Computed values

Task: estimate the r²SCAN result for Al5 B11 Be4 O28 [P1, No. 1].
Answer: conventional cell volume 397.9 Å³ and number of atoms in the cell 48

Q: What does optB88-vdW give for SrS3 [Aea2]?
A: The cell volume V (Z = 4) is 401.3 Å³ and the volume per atom is 25.08 Å³.

Task: estimate the PBE result for Cd1 Hg1 Se1 Te1 [P3m1, No. 156].
Answer: conventional cell volume 133.2 Å³ and number of formula units Z 1

Q: What does r2SCAN+rVV10 give for Mg1 S1 Te1 Zn1 [P3m1, No. 156]?
A: The volume of the conventional unit cell is 101.8 Å³ and the number of formula units Z is 1.